[r2SCAN+SOC] ScCuSrSeS₂ (Cmcm), hole-type charge carriers (remark: The undoped crystal's own electrons and holes change the coefficient by 10 μV/K or more up to 10¹⁸ per cm³ at 900 K, and the second set's often at heavier doping and lower temperature too. Those values hang on the gap, and on giving electrons and holes the same relaxation time. r2SCAN usually makes a gap too narrow. HSE06 gives these bands a gap of 1.68 eV): Seebeck coefficient at 300 K and a carrier concentration of 1e+18 cm⁻³ = 496 μV/K, Seebeck coefficient at 300 K and a carrier concentration of 1e+19 cm⁻³ = 303 μV/K, Seebeck coefficient at 300 K and a carrier concentration of 1e+20 cm⁻³ = 146 μV/K, Seebeck coefficient at 300 K and a carrier concentration of 1e+21 cm⁻³ = 59 μV/K
[HSE06+SOC] scheelite-type barium molybdate (I4₁/a), hole-type charge carriers: Seebeck coefficient at 300 K and a carrier concentration of 1e+18 cm⁻³ = 772 μV/K, Seebeck coefficient at 300 K and a carrier concentration of 1e+19 cm⁻³ = 574 μV/K, Seebeck coefficient at 300 K and a carrier concentration of 1e+20 cm⁻³ = 376 μV/K, Seebeck coefficient at 300 K and a carrier concentration of 1e+21 cm⁻³ = 186 μV/K
[HSE06+SOC] AgPdAuF6 (P42nm), electrons: Seebeck coefficient at 300 K and a carrier concentration of 1e+18 cm⁻³ = -589 μV/K, Seebeck coefficient at 300 K and a carrier concentration of 1e+19 cm⁻³ = -393 μV/K, Seebeck coefficient at 300 K and a carrier concentration of 1e+20 cm⁻³ = -213 μV/K, Seebeck coefficient at 300 K and a carrier concentration of 1e+21 cm⁻³ = -64 μV/K
[r2SCAN+SOC] C2H3KS3 (P21/c), electrons: Seebeck coefficient at 300 K and a carrier concentration of 1e+18 cm⁻³ = -704 μV/K, Seebeck coefficient at 300 K and a carrier concentration of 1e+19 cm⁻³ = -506 μV/K, Seebeck coefficient at 300 K and a carrier concentration of 1e+20 cm⁻³ = -308 μV/K, Seebeck coefficient at 300 K and a carrier concentration of 1e+21 cm⁻³ = -111 μV/K
[r2SCAN+SOC] PbFCl-type barium hydride chloride, hole-type charge carriers: Seebeck coefficient at 300 K and a carrier concentration of 1e+18 cm⁻³ = 664 μV/K, Seebeck coefficient at 300 K and a carrier concentration of 1e+19 cm⁻³ = 466 μV/K, Seebeck coefficient at 300 K and a carrier concentration of 1e+20 cm⁻³ = 271 μV/K, Seebeck coefficient at 300 K and a carrier concentration of 1e+21 cm⁻³ = 101 μV/K
[r2SCAN+SOC] Sr2Zn2As3 (C2/m), electrons (remark: The undoped crystal's own electrons and holes change the coefficient by 10 μV/K or more up to 10¹⁹ per cm³ at 600 K and up to 10²⁰ at 900 K, and the second set's often at heavier doping and lower temperature too. Those values hang on the gap, and on giving electrons and holes the same relaxation time. r2SCAN usually makes a gap too narrow. HSE06 gives these bands a gap of 0.65 eV): Seebeck coefficient at 300 K and a carrier concentration of 1e+18 cm⁻³ = -422 μV/K, Seebeck coefficient at 300 K and a carrier concentration of 1e+19 cm⁻³ = -238 μV/K, Seebeck coefficient at 300 K and a carrier concentration of 1e+20 cm⁻³ = -93 μV/K
[r2SCAN+SOC] C8H10CdK2N2 (C2/c), electrons: Seebeck coefficient at 300 K and a carrier concentration of 1e+18 cm⁻³ = -673 μV/K, Seebeck coefficient at 300 K and a carrier concentration of 1e+19 cm⁻³ = -475 μV/K, Seebeck coefficient at 300 K and a carrier concentration of 1e+20 cm⁻³ = -277 μV/K, Seebeck coefficient at 300 K and a carrier concentration of 1e+21 cm⁻³ = -80 μV/K
[HSE06+SOC] SnN₂H₄F₂ (C2/m), hole-type charge carriers: Seebeck coefficient at 300 K and a carrier concentration of 1e+18 cm⁻³ = 689 μV/K, Seebeck coefficient at 300 K and a carrier concentration of 1e+19 cm⁻³ = 491 μV/K, Seebeck coefficient at 300 K and a carrier concentration of 1e+20 cm⁻³ = 295 μV/K, Seebeck coefficient at 300 K and a carrier concentration of 1e+21 cm⁻³ = 110 μV/K
[hybrid DFT (HSE06)] SmH3 (P-3c1), holes: Seebeck coefficient at 300 K and a carrier concentration of 1e+18 cm⁻³ = 352 μV/K, Seebeck coefficient at 300 K and a carrier concentration of 1e+19 cm⁻³ = 167 μV/K, Seebeck coefficient at 300 K and a carrier concentration of 1e+20 cm⁻³ = 46 μV/K
[r2SCAN+SOC] GaY₃C (Pm3̄m), hole-type charge carriers (remark: The undoped crystal's own electrons and holes change the coefficient by 10 μV/K or more up to 10²⁰ per cm³ at 300 K, up to 10²⁰ at 600 K and up to 10²¹ at 900 K, and the second set's often at heavier doping and lower temperature too. Those values, of which some even have their sign reversed, hang on the overlap, and on giving electrons and holes the same relaxation time. r2SCAN can close a real gap. HSE06 gives these bands no gap): Seebeck coefficient at 300 K and a carrier concentration of 1e+18 cm⁻³ = -34 μV/K, Seebeck coefficient at 300 K and a carrier concentration of 1e+19 cm⁻³ = -30 μV/K, Seebeck coefficient at 300 K and a carrier concentration of 1e+20 cm⁻³ = 18 μV/K, Seebeck coefficient at 300 K and a carrier concentration of 1e+21 cm⁻³ = 57 μV/K
[r2SCAN+SOC] ScNaCl₄ (Pbcn), hole-type charge carriers (remark: The holes are so heavy that they may hop rather than move in bands, which the calculation assumes): Seebeck coefficient at 300 K and a carrier concentration of 1e+18 cm⁻³ = 683 μV/K, Seebeck coefficient at 300 K and a carrier concentration of 1e+19 cm⁻³ = 485 μV/K, Seebeck coefficient at 300 K and a carrier concentration of 1e+20 cm⁻³ = 291 μV/K, Seebeck coefficient at 300 K and a carrier concentration of 1e+21 cm⁻³ = 132 μV/K
[r2SCAN+SOC] silicon pyrophosphate (P2₁/c), hole-type charge carriers: Seebeck coefficient at 300 K and a carrier concentration of 1e+18 cm⁻³ = 649 μV/K, Seebeck coefficient at 300 K and a carrier concentration of 1e+19 cm⁻³ = 451 μV/K, Seebeck coefficient at 300 K and a carrier concentration of 1e+20 cm⁻³ = 256 μV/K, Seebeck coefficient at 300 K and a carrier concentration of 1e+21 cm⁻³ = 88 μV/K
[HSE06+SOC] potassium gold(III) chloride (P2₁/c), electron transport: Seebeck coefficient at 300 K and a carrier concentration of 1e+18 cm⁻³ = -525 μV/K, Seebeck coefficient at 300 K and a carrier concentration of 1e+19 cm⁻³ = -333 μV/K, Seebeck coefficient at 300 K and a carrier concentration of 1e+20 cm⁻³ = -176 μV/K
[HSE06+SOC] MgAlO₅P (P2₁/c), hole-type charge carriers: Seebeck coefficient at 300 K and a carrier concentration of 1e+18 cm⁻³ = 717 μV/K, Seebeck coefficient at 300 K and a carrier concentration of 1e+19 cm⁻³ = 519 μV/K, Seebeck coefficient at 300 K and a carrier concentration of 1e+20 cm⁻³ = 323 μV/K, Seebeck coefficient at 300 K and a carrier concentration of 1e+21 cm⁻³ = 145 μV/K
[HSE06+SOC] 2H-WS2 (P63/mmc), holes: Seebeck coefficient at 300 K and a carrier concentration of 1e+18 cm⁻³ = 427 μV/K, Seebeck coefficient at 300 K and a carrier concentration of 1e+19 cm⁻³ = 232 μV/K, Seebeck coefficient at 300 K and a carrier concentration of 1e+20 cm⁻³ = 80 μV/K, Seebeck coefficient at 300 K and a carrier concentration of 1e+21 cm⁻³ = 34 μV/K
[r2SCAN+SOC] black arsenic, electron transport (remark: The undoped crystal's own electrons and holes change the coefficient by 10 μV/K or more up to 10¹⁸ per cm³ at 300 K, up to 10¹⁹ at 600 K and up to 10²⁰ at 900 K, and the second set's often at heavier doping and lower temperature too. Those values hang on the gap, and on giving electrons and holes the same relaxation time. r2SCAN usually makes a gap too narrow. HSE06 gives these bands a gap of 0.28 eV): Seebeck coefficient at 300 K and a carrier concentration of 1e+18 cm⁻³ = -88 μV/K, Seebeck coefficient at 300 K and a carrier concentration of 1e+19 cm⁻³ = -130 μV/K, Seebeck coefficient at 300 K and a carrier concentration of 1e+20 cm⁻³ = -56 μV/K
[HSE06+SOC] ZrY₂O₅ (Pnma), electron transport: Seebeck coefficient at 300 K and a carrier concentration of 1e+18 cm⁻³ = -455 μV/K, Seebeck coefficient at 300 K and a carrier concentration of 1e+19 cm⁻³ = -261 μV/K, Seebeck coefficient at 300 K and a carrier concentration of 1e+20 cm⁻³ = -97 μV/K
[HSE06+SOC] CaSnSeS (Pmm2), holes: Seebeck coefficient at 300 K and a carrier concentration of 1e+18 cm⁻³ = 239 μV/K, Seebeck coefficient at 300 K and a carrier concentration of 1e+19 cm⁻³ = 97 μV/K, Seebeck coefficient at 300 K and a carrier concentration of 1e+20 cm⁻³ = 35 μV/K
[HSE06+SOC] C₇H₂Ag₂O₆ (C2/c), electron transport (remark: The electrons are so heavy that they may hop rather than move in bands, which the calculation assumes): Seebeck coefficient at 300 K and a carrier concentration of 1e+18 cm⁻³ = -777 μV/K, Seebeck coefficient at 300 K and a carrier concentration of 1e+19 cm⁻³ = -578 μV/K, Seebeck coefficient at 300 K and a carrier concentration of 1e+20 cm⁻³ = -380 μV/K, Seebeck coefficient at 300 K and a carrier concentration of 1e+21 cm⁻³ = -182 μV/K
[HSE06+SOC] Cu2ZnSnS4 (I-42m), holes: Seebeck coefficient at 300 K and a carrier concentration of 1e+18 cm⁻³ = 556 μV/K, Seebeck coefficient at 300 K and a carrier concentration of 1e+19 cm⁻³ = 361 μV/K, Seebeck coefficient at 300 K and a carrier concentration of 1e+20 cm⁻³ = 184 μV/K, Seebeck coefficient at 300 K and a carrier concentration of 1e+21 cm⁻³ = 64 μV/K
[r2SCAN+SOC] TeSe₃O (P1), hole-type charge carriers (remark: The undoped crystal's own electrons and holes change the coefficient by 10 μV/K or more up to 10¹⁸ per cm³ at 900 K, and the second set's often at heavier doping and lower temperature too. Those values hang on the gap, and on giving electrons and holes the same relaxation time. r2SCAN usually makes a gap too narrow. HSE06 gives these bands a gap of 1.70 eV): Seebeck coefficient at 300 K and a carrier concentration of 1e+18 cm⁻³ = 513 μV/K, Seebeck coefficient at 300 K and a carrier concentration of 1e+19 cm⁻³ = 318 μV/K, Seebeck coefficient at 300 K and a carrier concentration of 1e+20 cm⁻³ = 143 μV/K, Seebeck coefficient at 300 K and a carrier concentration of 1e+21 cm⁻³ = 43 μV/K
[HSE06+SOC] MgBa₂B₂S₆ (C2/m), electron transport: Seebeck coefficient at 300 K and a carrier concentration of 1e+18 cm⁻³ = -528 μV/K, Seebeck coefficient at 300 K and a carrier concentration of 1e+19 cm⁻³ = -332 μV/K, Seebeck coefficient at 300 K and a carrier concentration of 1e+20 cm⁻³ = -148 μV/K, Seebeck coefficient at 300 K and a carrier concentration of 1e+21 cm⁻³ = -31 μV/K
[HSE06+SOC] C10H8AgN3O2 (P2/c), electrons: Seebeck coefficient at 300 K and a carrier concentration of 1e+18 cm⁻³ = -647 μV/K, Seebeck coefficient at 300 K and a carrier concentration of 1e+19 cm⁻³ = -449 μV/K, Seebeck coefficient at 300 K and a carrier concentration of 1e+20 cm⁻³ = -255 μV/K, Seebeck coefficient at 300 K and a carrier concentration of 1e+21 cm⁻³ = -80 μV/K
[r2SCAN+SOC] GaAg₉S₆ (P1), electron transport (remark: The undoped crystal's own electrons and holes change the coefficient by 10 μV/K or more up to 10¹⁸ per cm³ at 600 K and up to 10¹⁹ at 900 K, and the second set's often at heavier doping and lower temperature too. Those values hang on the gap, and on giving electrons and holes the same relaxation time. r2SCAN usually makes a gap too narrow. HSE06 gives these bands a gap of 0.89 eV): Seebeck coefficient at 300 K and a carrier concentration of 1e+18 cm⁻³ = -226 μV/K, Seebeck coefficient at 300 K and a carrier concentration of 1e+19 cm⁻³ = -82 μV/K, Seebeck coefficient at 300 K and a carrier concentration of 1e+20 cm⁻³ = -26 μV/K